Computed values

Compound, Symmetry, Functional, Distance to the next valence band of its spin [eV]
Cs2RuBr6, Fm-3m, r2SCAN+rVV10, 0.50